DFT results

Calculations on CaNi2O4 (Pnma, orthorhombic) with r²SCAN+U yield an average Bader volume of Ca of 10.4 Å³, an average Bader volume of Ni of 7.7 Å³ and an average Bader volume of O of 10.8 Å³.